{"compound": "β-cristobalite silicon(IV) oxide", "space_group": "I-42d", "method": "WC", "unit cell volume (12 atoms) [Å³]": 187.3, "volume per atom [Å³]": 15.61}
{"compound": "Nb8Fe", "space_group": "Fmmm", "method": "MEAM (force field)", "unit cell volume [Å³]": 618.5, "number of atoms in the cell": 36}
{"compound": "L12 In3Sc", "method": "vdW-DF-C09", "unit cell volume [Å³]": 89.34, "number of formula units Z": 1, "volume per atom [Å³]": 22.34}
{"compound": "La3B2C2N2", "space_group": "C2/m", "method": "MACE-MPA-0 (machine-learned potential)", "unit cell volume [Å³]": 288.1, "number of atoms in the cell": 18, "volume per atom [Å³]": 16.01}
{"compound": "W4Gd4SiO20", "space_group": "I41/a", "method": "r2SCAN", "unit cell volume (Z = 4) [Å³]": 1511}
{"compound": "Pb2CaI6", "space_group": "C2/m", "method": "LDA", "unit cell volume (Z = 2) [Å³]": 699.2, "volume per atom [Å³]": 38.85}
{"compound": "CoMn2Li2O8", "space_group": "C2/m", "method": "MACE-MPA-0 (machine-learned potential)", "unit cell volume (26 atoms) [Å³]": 273.1, "volume per atom [Å³]": 10.50}
{"compound": "SrNi4Sn2", "space_group": "I4/mcm", "method": "PBEsol", "unit cell volume (Z = 4) [Å³]": 465.1}